## Ti₅Rh₆Pd (space group No. 71)
r²SCAN results
average Ti Bader charge: 1.51 e
average Rh Bader charge: -1.16 e
average Pd Bader charge: -0.58 e

## CdGeN₂ (space group No. 122), holes
r²SCAN + SOC results
remark: The undoped crystal's own electrons and holes change the coefficient by 10 μV/K or more up to 10¹⁸ per cm³ at 900 K, and the second set's often at heavier doping and lower temperature too. Those values hang on the gap, and on giving electrons and holes the same relaxation time. r2SCAN usually makes a gap too narrow. HSE06 gives these bands a gap of 2.03 eV
(S²σ/τ)_max at T = 300 K: 41 ×10¹⁰ W/(m K² s)
(S²σ/τ)_max at T = 600 K: 69 ×10¹⁰ W/(m K² s)
(S²σ/τ)_max at T = 900 K: 76 ×10¹⁰ W/(m K² s)

## Ca4As3 (space group Pbam), As vacancy, site 4f at 0 0.5 0.12, in the growth that favours it most
r²SCAN+rVV10 with HSE06 band edges results
defect formation energy ΔHD,q (q = +1, EF = EV): 0.68 eV

## Cr₆O₁₁ (space group No. 2)
HSE06 results
V/N: 10 Å³/atom

## (100) PbFCl-type ZrOS surface, outermost layer ZrOS, subsurface ZrOS, from the bulk band edges
HSE06 results
surface IP: 6.4 eV

## Ga₂Al₃N₅ (space group No. 160)
PET-OMAD-S (machine-learned potential) results
V/N: 11 Å³/atom

## La₄YN₅ (space group No. 79), n-type conduction
HSE06 + SOC results
Seebeck coefficient α for a doping density of 1e+18/cm³ at 900 K: -479 μV/K
Seebeck coefficient α for a doping density of 1e+19/cm³ at 900 K: -317 μV/K
Seebeck coefficient α for a doping density of 1e+20/cm³ at 900 K: -140 μV/K

## BaPdSn₆ (space group No. 123)
r²SCAN results
real relative permittivity (n² − k²) at 633 nm: -5.8
ε2 at 633 nm: 28

## CaRh₂Ga₅ (space group No. 71)
r²SCAN results
average Ca Bader charge: 1.41 e
average Rh Bader charge: -1.10 e
average Ga Bader charge: 0.16 e

## CsCl-type YbPd(111) grown on fcc Pd(111)
r²SCAN+rVV10 results
work of separation W_sep: 3.28 J/m²
shortest interatomic distance across the interface: 2.68 angstrom

## Sr₃SnO (space group No. 194)
HSE06 results
calculated lowest direct bandgap: 0.66 eV
calculated band gap with SOC: 0.54 eV

## rutile SnO₂, spin-restricted
r²SCAN results
ΔEf: -1.9 eV/atom
experiment: SnO2 (rutile, P42/mnm): formation enthalpy -138.8 kcal/mol